Computed values

demicheleite-(Cl) (bismuth sulfochloride) by r2SCAN+rVV10 => unit-cell volume (Z = 4) 308.6 Å³
hexagonal WReTe₄ (P6̄m2, no. 187) by rev-vdW-DF2 => cell volume V (6 atoms) 154.2 Å³
orthorhombic Hf₂SnSiO₈ (Immm, no. 71) by PBE => unit cell volume 275.2 Å³, number of atoms in the cell 24, volume per atom 11.47 Å³
monoclinic Sr₂RuHgO₆ (C2/m, no. 12) by MACE-MPA-0 (machine-learned potential) => unit-cell volume (Z = 2) 291.0 Å³
orthorhombic Hf₄IrRhCo₂ (Amm2, no. 38) by MACE-MPA-0 (machine-learned potential) => unit cell volume (Z = 2) 273.3 Å³
rhombohedral AgBiSe2 (R-3m) by PBE => volume of the conventional unit cell (hexagonal axes) 302.5 Å³, number of formula units Z 3, volume per atom 25.21 Å³
Cs2SnF4 (Fmm2) by r2SCAN => unit cell volume (Z = 4) 705.0 Å³
cubic TiRh₇ (Fm3̄m, no. 225) by r2SCAN => cell volume V 442.2 Å³, number of formula units Z 4
trigonal NaCaNpBr₆ (P3̄1c, no. 163) by r2SCAN+U => unit-cell volume 616.0 Å³, number of atoms in the cell 18
orthorhombic Nb₁₂TaMo₃ (Amm2, no. 38) by SG4 => cell volume 544.7 Å³, number of formula units Z 2
trigonal VTaNbC₃ (P3m1, no. 156) by PBEsol => cell volume V 61.64 Å³, number of atoms in the cell 6, volume per atom 10.27 Å³
orthorhombic GaAlB₂As₄ (Pmm2, no. 25) by SevenNet-l3i5 (machine-learned potential) (remark: doubtful: it relaxed to a cell whose proportions differ from the given one's by over 8%) => volume of the conventional unit cell 153.1 Å³, number of formula units Z 1
rhombohedral Ni₃AgCu₂Al₂ (R3m, no. 160) by r2SCAN => conventional cell volume (hexagonal axes, Z = 3) 294.6 Å³
AlIn5Sb6 (P31m) by r2SCAN => unit cell volume 410.0 Å³, number of formula units Z 1
Pb2CdHgSe4 (P3m1) by HSE06 => unit cell volume 271.5 Å³, number of formula units Z 1
cubic MgZn₄In (F4̄3m, no. 216) by r2SCAN => unit cell volume 408.5 Å³, number of formula units Z 4
Sr2MnTe3 (Pnma) by r2SCAN+rVV10 => cell volume V (Z = 4) 790.1 Å³
hexagonal CsSnSb (P6₃mc, no. 186) by r2SCAN => unit cell volume 251.6 Å³, number of formula units Z 2, volume per atom 41.94 Å³
Fe5S8 (P4332) by r2SCAN+rVV10 => cell volume (52 atoms) 932.9 Å³
cubic TiW₂ (Fd3̄m, no. 227) by r2SCAN => cell volume (Z = 8) 411.8 Å³
rhombohedral silver aluminum sulfide (AgAlS₂) (R3m, no. 160) by PET-MAD-S 1.6 (machine-learned potential) => cell volume V (hexagonal axes, Z = 3) 221.4 Å³
Sn5SSe4 (C2/m) by HSE12s => cell volume V 531.1 Å³, number of atoms in the cell 20
rhombohedral Mn₁₁Sb₂O₁₄ (R3̄m, no. 166) by r2SCAN+U => conventional cell volume (hexagonal axes, Z = 3) 1080 Å³, volume per atom 13.33 Å³
CdZrSeO6 (P312) by PBEsol => unit cell volume (9 atoms) 111.5 Å³